First-principles data

With GGA-PBE, we obtain for monoclinic GeHf2N8Si2Sn [Pm] a cell volume V of 199.2 Å³ and a number of formula units Z of 1.
With GGA-PBEsol, we obtain for rhombohedral AgInSn [R3m] a cell volume V (hexagonal axes, Z = 3) of 204.6 Å³.